Computed values

DFT-PBE predicts that Y2NiB10 (Pbam) has a total spin moment per formula unit of 0.00 μB.

r2SCAN+rVV10 gives CsNi4Rh4Zn2As4 (P4/mmm) (remark: the magnetic order is undecided) a magnetic moment of 0.43 μB per formula unit.